First-principles data

With DFT-PBEsol, we obtain for Nb2NiOsSn2 (space group I-42d) a cell volume V of 446.7 Å³ and a number of formula units Z of 4.
With r2SCAN+rVV10, we obtain for MnNb3P4 (space group P63/mmc) a unit-cell volume of 255.2 Å³, a number of formula units Z of 2 and a volume per atom of 15.95 Å³.
With DFT (r2SCAN), we obtain for Hf3Ti3CoIn2 (space group P-62m) a unit cell volume of 172.6 Å³ and a number of formula units Z of 1.
With MACE-MPA-0 (machine-learned potential), we obtain for ZrSn2O6 (space group P-31m) a unit cell volume (Z = 1) of 114.4 Å³.
Calculations on magnesium ditelluride (space group Pnnm) with r2SCAN+D3(BJ)-ATM yield a unit cell volume (Z = 2) of 179.9 Å³.
Calculations on InLaS2 (space group R-3m) with DFT (LDA) yield a unit cell volume (hexagonal axes) of 321.0 Å³ and a number of formula units Z of 3.
With GFN1-xTB (tight binding), we obtain for Al2In3NP4 (space group R3m) a unit-cell volume (hexagonal axes) of 669.2 Å³ and a number of formula units Z of 3.
Calculations on AlKS2 (space group C2/c) with PBEsol+D3(BJ) yield a cell volume (Z = 4) of 385.6 Å³ and a volume per atom of 24.10 Å³.
With r2SCAN+rVV10, we obtain for C3Y4 (space group I-43d) a volume of the conventional unit cell (Z = 4) of 483.3 Å³ and a volume per atom of 17.26 Å³.
Calculations on Co2IrNi4PtSi8 (space group Pm) with PET-OMat-S (machine-learned potential) yield a unit cell volume of 205.4 Å³, a number of atoms in the cell of 16 and a volume per atom of 12.84 Å³.
Calculations on As2Ca (space group Cmcm) with DFT-PBEsol yield a unit cell volume of 257.1 Å³ and a number of atoms in the cell of 12.
With DFT (r2SCAN), we obtain for Li2O3Ta (space group Immm) a cell volume V (12 atoms) of 109.2 Å³ and a volume per atom of 9.100 Å³.
Calculations on GePb3C3Sn (space group Pmm2) with DFT (LDA) yield a cell volume of 152.6 Å³, a number of formula units Z of 1 and a volume per atom of 19.07 Å³.
Calculations on O6PbSrTi2 (space group Pmm2) with DFT-PBE yield a cell volume (10 atoms) of 138.9 Å³.
With PET-MAD-S 1.6 (machine-learned potential), we obtain for Br7SrTa (space group P21/m) a unit-cell volume (Z = 2) of 737.6 Å³.
Calculations on Hg24ReSe32Zn7 (space group I-42m) with r2SCAN+rVV10 yield a unit cell volume (128 atoms) of 3494 Å³ and a volume per atom of 27.30 Å³.
Calculations on Os2TcZr3 (space group Cmcm) with DFT (r2SCAN) yield a unit cell volume (24 atoms) of 436.8 Å³ and a volume per atom of 18.20 Å³.
Calculations on chalcopyrite cadmium silicon diarsenide with DFT (r2SCAN) yield a volume of the unit cell (16 atoms) of 383.1 Å³.
With optB88-vdW, we obtain for Ca5Se4Te (space group I4/m) a volume of the conventional unit cell of 550.2 Å³ and a number of formula units Z of 2.
With vdW-DF3-opt1, we obtain for strontium titanium trioxide (space group R-3c) a cell volume (hexagonal axes, 30 atoms) of 355.1 Å³.
Calculations on beta-quartz GeO2 (space group P6222) with SevenNet-0+D3(BJ) (machine-learned potential) yield a cell volume V of 148.8 Å³ and a number of atoms in the cell of 9.
With r2SCAN+rVV10, we obtain for GeInLiS4 (space group I-4) a cell volume of 312.6 Å³ and a number of atoms in the cell of 14.
Calculations on Hf4Mo (space group R-3m) with DFT (r2SCAN) yield a cell volume (hexagonal axes) of 308.7 Å³, a number of formula units Z of 3 and a volume per atom of 20.58 Å³.
With DFT (LDA), we obtain for GeO8Si3 (space group Immm) a unit-cell volume of 195.1 Å³ and a number of formula units Z of 2.
Calculations on Fe2O12P3Sn (space group R-3c) with r2SCAN+U yield a unit cell volume (hexagonal axes) of 1369 Å³ and a number of atoms in the cell of 108.
With DFT (r2SCAN), we obtain for IrSbTe (space group P213) a conventional cell volume of 268.0 Å³ and a number of formula units Z of 4.
Calculations on MgSiZn (space group F-43m) with GAM yield a unit-cell volume of 212.6 Å³ and a number of formula units Z of 4.
With DFT (r2SCAN), we obtain for Cd4PbS3Te2 (space group I4/mmm) a unit cell volume of 499.3 Å³ and a number of formula units Z of 2.
Calculations on chalcopyrite As2BeSi (space group I-42d) with DFT (r2SCAN) yield a cell volume V of 302.9 Å³, a number of formula units Z of 4 and a volume per atom of 18.93 Å³.
With PET-MAD-S 1.6 (machine-learned potential), we obtain for CdF6Rb2 (space group Fm-3m) a conventional cell volume (36 atoms) of 645.1 Å³.
With MACE-MPA-0 (machine-learned potential), we obtain for nickel trialuminide (space group R-3m) a volume of the unit cell (hexagonal axes, 12 atoms) of 173.6 Å³.
With PBE+D3(BJ), we obtain for S3SeTa2 (space group P3m1) a unit cell volume of 114.6 Å³ and a number of formula units Z of 1.